Calculated properties

## Sc2PdGe (space group P21/m)
r2SCAN results
remark: metallic, and in good metals electrons carry most of the heat
B/G ratio: 1.94
longitudinal wave velocity: 5.43 km/s
shear sound velocity: 3.00 km/s
average elastic wave velocity vm: 3.35 km/s
TD: 373 K
minimum lattice thermal conductivity κ_min: 0.89 W/(m·K)

## P4ScY3 (space group C2/m)
r2SCAN results
atomic volume: 21.9 A^3/atom

## CaNbO6Sr2 (space group P2_1/c)
r2SCAN results
NN Nb–O separation: 1.99 angstrom
NN Ca–O separation: 2.30 angstrom
NN Sr–O separation: 2.50 angstrom

## ordered Sn0.8Ge0.2Se (space group I4)
r²SCAN + spin-orbit coupling results
remark: The undoped crystal's own electrons and holes change the coefficient by 10 μV/K or more up to 10¹⁹ per cm³ at 600 K and up to 10²⁰ at 900 K, and the second set's often at heavier doping and lower temperature too. Those values hang on the gap, and on giving electrons and holes the same relaxation time. r2SCAN usually makes a gap too narrow. HSE06 gives these bands a gap of 0.34 eV
undoped thermopower S at 300 K with relaxation time inversely proportional to the DOS: -10 uV/K
undoped thermopower S at 600 K with relaxation time inversely proportional to the DOS: -51 uV/K
undoped thermopower S at 900 K with relaxation time inversely proportional to the DOS: -45 uV/K

## Ir3La8PTe4 (space group R-3m)
r²SCAN+rVV10 results
optical reflectivity R at 450 nm: 46 %
optical reflectivity R at 550 nm: 39 %
optical reflectivity R at 633 nm: 35 %
optical reflectivity R at 650 nm: 34 %

## ordered MgSn0.5Ge0.5N2 (010) surface (space group Pmn2_1)
r2SCAN results
surface IP: 4.86 eV

## Ag2ZnSiS4 (space group Pc)
HSE06 results
computed band gap Eg: 2.93 eV
measured: band gap = 3.28 eV (monoclinic, direct)

## Au5Ca6Sb (space group Immm)
r2SCAN results
zz component of the Sb electric-field-gradient tensor in its principal axis system: -2.99 ×10²¹ V/m²
abs(CQ) for Sb: 39.3 MHz
highest-frequency Sb NQR line: 11.7 MHz

## Al9La3Rh2 (space group Immm)
r2SCAN results
orbital-resolved DOS at EF for La 5d (eV⁻¹ per La atom): 0.60
orbital-resolved DOS at EF for La 4f (eV⁻¹ per La atom): 0.059
orbital-resolved DOS at EF for Rh 4d (eV⁻¹ per Rh atom): 0.49
orbital-resolved DOS at EF for Al 3p (eV⁻¹ per Al atom): 0.25

## SrB2Se4 (space group P21/c)
r2SCAN results
B/G ratio: 1.91
longitudinal wave velocity: 3.95 km/s
shear sound velocity: 2.20 km/s
average elastic wave velocity vm: 2.45 km/s
TD: 258 K
minimum lattice thermal conductivity κ_min: 0.58 W/(m·K)

## CoGdO3 (space group Pnma)
r²SCAN+U results
NN Co–O separation: 1.92 angstrom
NN Gd–O separation: 2.28 angstrom

## Ti2CoCu (space group P4/mmm)
r2SCAN results
remark: doubtful
E_form: -0.24 eV atom⁻¹

## AsNbP2Ta2 (space group Amm2), -3% uniaxial deformation along [001]
r2SCAN results
softest optical mode frequency at q = 0 (negative if unstable): 138.9 cm-1

## full-Heusler Fe2TiGe (space group Fm-3m)
r²SCAN shifted to the HSE06 gap results
α_direct at λ = 589 nm: 9.4 per μm
maximum theoretical PV efficiency for a 0.5-micrometer-thick absorber (direct absorption only): 26.9 %

## Br4K (space group P-1)
r²SCAN+rVV10 results
electron effective mass at 12° from the c axis: 0.38 m_e
electron effective mass me* (18° off the b-axis): 0.93 m_e
effective electron mass at 17° to the a* axis: 11 m_e

## Al9BaIr (space group P6_3/mmc)
r2SCAN results
zz component of the Ba electric-field-gradient tensor in its principal axis system: -2.68 ×10²¹ V/m²
ηQ(Ba): 0.00
abs(CQ) for Ba: 15.3 MHz
highest-frequency Ba NQR line: 7.66 MHz